Computed values

Formula & Symmetry & Theory & Total magnetic moment [μB per formula unit] \\
\hline
cesium copper vanadium oxide CsCuVO$_4$ & Pna2$_1$ & r2SCAN+U & 0.00 \\
CuCoB2O5 & P21/c & r2SCAN+U & 0.00 \\